DFT results

formula & symmetry & theory & remark & result \\
\hline
monoclinic LiNi3NbO6 & #5 & r2SCAN+U & - & largest atomic moment 1.68 μB; magnetisation 0.00 T; lead of parallel spins over the best other order -4 meV per magnetic atom \\
La2EuAl2O7 & I4/mmm & r²SCAN & the magnetic order is undecided & largest atomic moment 6.71 μB; magnetisation 0.55 T; size of the spin polarisation at Fermi level 88 %; lead of parallel spins over the best other order 0.0 meV per magnetic atom \\
tetragonal Sr4Fe3ZrO12 & #127 & r2SCAN+U & - & largest atomic moment 3.59 μB; magnetisation 0.58 T; size of the spin polarisation at Fermi level 99 %; lead of parallel spins over the best other order 4 meV per magnetic atom \\
orthorhombic Li7Np2N6 & #65 & r²SCAN & - & largest atomic moment 1.52 μB; magnetisation 0.00 T; size of the spin polarisation at Fermi level 0.0 %; lead of parallel spins over the best other order -31 meV per magnetic atom \\